| crystal | space group | theory | result |
|---|---|---|---|
| C54 NbSi2 | Fddd | hybrid DFT (HSE06) | conventional cell volume 348.9 Å³; number of formula units Z 8; volume per atom 14.54 Å³ |
| HgLu2O6Si | #2 | r2SCAN+rVV10 | conventional cell volume 255.6 Å³; number of formula units Z 2 |
| Sc2Mn3Fe | Cmcm | DFT (r2SCAN) | conventional cell volume 383.5 Å³; number of atoms in the cell 24 |
| A15 Mo3Al | Pm-3n | DFT (r2SCAN) | conventional cell volume (8 atoms) 121.0 Å³ |
| CaLa3S4 | #221 | r2SCAN+rVV10 | conventional cell volume (Z = 1) 198.2 Å³; volume per atom 24.78 Å³ |
| demicheleite-(Cl) (BiSCl) | Pnma | PET-OMat-S+D3(BJ) (machine-learned potential) | conventional cell volume (Z = 4) 303.3 Å³ |
| AlLaSe2 | #6 | BEEF-vdW | conventional cell volume 101.7 Å³; number of atoms in the cell 4 |
| Ge7Ir3 | #229 | DFT (r2SCAN) | conventional cell volume (Z = 4) 660.4 Å³ |